Computed values

ScTiIn (space group No. 63) was studied in r2SCAN, where its bulk modulus equals 81 GPa.
N on S's site in AgZn2AlS4 (space group I-42m) (in the growth that favours it most) was studied in r²SCAN with HSE06 band edges (remark: further charges may be stable), where its formation energy with Fermi level at valence band top (charge +1) equals 3.22 eV, its formation energy with Fermi level at valence band top (charge 0) equals 3.15 eV and its formation energy with Fermi level at valence band top (charge -1) equals 4.00 eV.
A Si substitutional on O (next to 1 Mg and 2 Mo) in wolframite-type MgMoO4 (on 1 of 16 sublattice sites) was studied in PBEsol (remark: doubtful: the cell isn't fully relaxed), where its net spin moment of the cell equals 0.001 μB and its largest spin moment on one atom equals 0.330 μB.
Sr2InGa3Al4 (space group No. 115) was studied in r2SCAN, where its absorption of a small sphere in water (400 to 700 nm) equals 9.3 μm²/μm³ and its absorption of a small sphere in water (700 to 1350 nm) equals 4.9 μm²/μm³.
Sr3IrN3 (space group No. 176) was studied in r2SCAN, where its site moments (Ir) equals 0.17 μB and its site moments (N) equals 0.10 μB.
Within r²SCAN+U shifted to the HSE06 gap, CrAmTeO6 (space group P-31c) is found to have a refractive index at 589 nm (across c) of 1.99 and a refractive index at 589 nm (along c) of 1.96.
Within r2SCAN, Sc2CoB6 (space group No. 55) is found to have a mean Bader basin volume (Sc) of 9.1 Å³, a mean Bader basin volume (Co) of 10.1 Å³ and a mean Bader basin volume (B) of 8.9 Å³.
CaLa(PO4)F2 (space group Cc) was studied in HSE06, where its frequency of the strongest Raman line in HSE06 equals 964 cm⁻¹, its scattering efficiency of the strongest Raman line above 50 cm⁻¹ in HSE06 equals 21.2 10⁻⁹ per cm and steradian, its scattering efficiency of all the Raman lines above 50 cm⁻¹, longitudinal ones aside, in HSE06 equals 132.9 10⁻⁹ per cm and steradian, its share of the strongest Raman line in the spectrum's area, in HSE06 equals 16 % and its highest vibration at Γ, without the longitudinal shift, in HSE06 equals 1092 cm⁻¹.
Fe3Co3Si2 (space group No. 160) was studied in r2SCAN, where its formation energy equals -0.38 eV per atom.
Within r2SCAN, a chemically disordered alloy of Mg(TaxBi1−x)2O6 (x = 0.357) (space group No. 136) is found to have a volume of 12.2 Å³ per atom.
Hf2VAl3 (space group No. 194) was studied in r2SCAN, where its formation energy equals -0.46 eV per atom.
Within r2SCAN, Sr2LaPtO6 (space group No. 14) (T/K = 300) is found to have a frequency below which heat is carried (50%) of 48 cm-1 and a frequency below which heat is carried (90%) of 134 cm-1.
Within r²SCAN with HSE06 band edges, a F substitutional on S in AgBiSCl2 (space group No. 63) (in the growth environment that most promotes this defect) is found to have a formation energy with Fermi level at valence band top (charge +1) of -0.25 eV, a formation energy with Fermi level at valence band top (charge 0) of 1.30 eV and a formation energy with Fermi level at valence band top (charge -1) of 2.95 eV.
BaTe3O8 (space group No. 15) was studied in r2SCAN, where its energy above hull equals 17 meV/atom, its cohesive energy equals 4.14 eV/atom, its density equals 5.64 g/cm³ and its formation energy with spin-orbit coupling equals -1.492 eV/atom.
Y2Ir2Zn (space group Immm) was studied in LDA, where its density of states within about 0.4 eV of the Fermi level equals 0.526 states/eV per atom.
H in an interstitial site at the interface of a TiN(001) film with an InP(001) substrate (1.43×10¹⁴ cm⁻²) was studied in HSE06 (remark: the contact is strongly strained; an idealized interface; the same calculation in r2SCAN failed its lab check on Si and Ge), where its energy relative to the main interface site (as an interstitial, in the interface) equals 0.00 eV and its energy relative to the main interface site (as an interstitial, in the interior of TiN) equals 2.72 eV.